Calculated properties

| Compound | Symmetry | Functional | Layer step in vacuum level [eV] | Layer thickness between outermost nuclei [Å] | Layer strain when freed [%] | Layer spacing in the crystal [Å] | Shortest contact between layers [Å] |
|---|---|---|---|---|---|---|---|
| Sb4 Sn3 Zn1 | R3m | r2SCAN+rVV10 | 0.75 | 12.88 | 0.0 | 16.88 | 4.01 |